Calculated properties

Task: estimate the HSE06 hybrid DFT result for Sc4GaC2Bi (P-6m2, #187) (remark: without LO-TO splitting).
Answer: ω_max(Γ) 568 cm-1

Q: What does r²SCAN+rVV10 give for CH3KO4S (P21/c, #14)?
A: The √⟨u²⟩ per Cartesian component for K at 298 K is 0.145 Å, the √⟨u²⟩ per Cartesian component for H at 298 K is 0.270 Å, the √⟨u²⟩ per Cartesian component for C at 298 K is 0.180 Å, the √⟨u²⟩ per Cartesian component for O at 298 K is 0.158 Å and the √⟨u²⟩ per Cartesian component for S at 298 K is 0.125 Å.

Task: estimate the r2SCAN meta-GGA result for Mg3WRh4 (P4/mmm, #123).
Answer: spectral width of the hyperbolic regime 0.00 eV and average interband dielectric loss factor ε″ over the 800–2500 nm band 37

Task: estimate the r²SCAN+rVV10 result for a film of monoclinic Ga2O3 (100) on cubic InP (110), coincidence cell 2.
Answer: interfacial work of separation 0.576 J/m^2, d_min (film–substrate) 2.23 Å and interface dipole potential 0.0313 eV

Task: estimate the r²SCAN shifted to the HSE06 gap result for BaSrHgSn (F-43m, #216).
Answer: direct-transition absorption coefficient α(589 nm) 64 per μm and ideal solar conversion efficiency of a 0.5 micron thick PV cell without phonon-assisted absorption 8.2 %

Task: estimate the MVS result for TaVSe5 (P-1, #2).
Answer: density of states within about 0.4 eV of the Fermi energy 0.522 states/eV per atom

Q: What does r²SCAN+SOC give for holes in BiAsSe3 (P21/m) (remark: The undoped crystal's own electrons and holes change the coefficient by 10 μV/K or more up to 10¹⁸ per cm³ at 300 K, up to 10¹⁹ at 600 K and up to 10²⁰ at 900 K, and the second set's often at heavier doping and lower temperature too. Those values hang on the gap, and on giving electrons and holes the same relaxation time. r2SCAN usually makes a gap too narrow. HSE06 gives these bands a gap of 0.30 eV)?
A: The 900 K Seebeck coefficient when doped to 1e+19 carriers per cubic centimeter is 61 μV K⁻¹, the 900 K Seebeck coefficient when doped to 1e+20 carriers per cubic centimeter is 181 μV K⁻¹ and the 900 K Seebeck coefficient when doped to 1e+21 carriers per cubic centimeter is 101 μV K⁻¹.

Task: estimate the r2SCAN meta-GGA result for LaRu2P2 (I4/mmm, #139).
Answer: shortest Ru–P distance 2.32 Å and shortest La–P distance 3.26 Å

Q: What does r2SCAN meta-GGA give for the (111) ZrAuZnSn surface (Pmmm, #47) (outermost layer ZrAuZnSn, subsurface ZrAuZnSn)?
A: The vertical relaxation of surface zirconium (negative towards the centre of the slab) is -0.19 Å, the vertical relaxation of surface gold (negative towards the centre of the slab) is -0.09 Å, the vertical relaxation of surface zinc (negative towards the centre of the slab) is -0.06 Å and the vertical relaxation of surface tin (negative towards the centre of the slab) is 0.34 Å.

Task: estimate the r²SCAN+rVV10 result for Ba3LaScS6 (R-3c, #167).
Answer: magnitude of the La quadrupole coupling constant 96.0 MHz, highest NQR transition frequency for La 20.6 MHz, Sc-site V_zz -0.78 ×10²¹ V/m², Sc quadrupolar asymmetry parameter η_Q 0.00, magnitude of the Sc quadrupole coupling constant 4.13 MHz and highest NQR transition frequency for Sc 0.885 MHz

Task: estimate the HSE06 hybrid DFT result for the (111) antiferroelectric sodium cyanide surface (outermost layer C, subsurface Na, from the bulk band edges).
Answer: surface electron affinity 1.00 eV

Task: estimate the HSE06 hybrid DFT result for NiNb3(PO4)6 (P1, #1).
Answer: calculated smallest valence-to-conduction band separation at the same k-point 2.06 eV

Q: What does r2SCAN meta-GGA give for AgAl2O2(AsO4) (C2/c)?
A: The hole mass along an axis tilted 10° from [101] is 12 mₑ, the hole effective mass along the b axis is 17 mₑ and the hole mass along an axis tilted 14° from [10−1] is 20 mₑ.

Q: What does r²SCAN+rVV10 give for a film of cubic AlP (111)A on hexagonal PbI2 (0001) [4H polytype]?
A: The interfacial work of separation is 0.533 J/m^2, the d_min (film–substrate) is 2.56 Å and the interface dipole potential is -0.426 eV.

Q: What does DFT (PBEsol) give for ordered GaP0.5Sb0.5 (Cm, #8)?
A: The softest optical mode frequency at q = 0 (negative if unstable) is 44.73 cm-1.

Q: What does r2SCAN meta-GGA give for CaCu2GeS4 (I-42m, #121)?
A: The highest electromechanical coupling k² in the thickness-shear mode is 14.7 %, the highest transverse thin-film piezoelectric coefficient e_31,f is 0.87 C/m2 and the energy-harvesting figure of merit FOM_max is 8.1 GPa.